Crystal, Space group, Theory, Result
IrY2O6, P2_1/c, DFT (r2SCAN), rms displacement along one axis at 0 K (Y) 0.038 Å; rms displacement along one axis at 0 K (Ir) 0.028 Å; rms displacement along one axis at 0 K (O) 0.056 Å
Ba2ZrSe2S2, I4/mmm, r2SCAN+rVV10, rms displacement along one axis at 0 K (Ba) 0.043 Å; rms displacement along one axis at 0 K (Zr) 0.038 Å; rms displacement along one axis at 0 K (Se) 0.049 Å; rms displacement along one axis at 0 K (S) 0.057 Å